DFT results

1. Fe4ZrSr [F-43m]: revPBE (remark: another spin order may be lower) net moment per formula unit 7.06 μB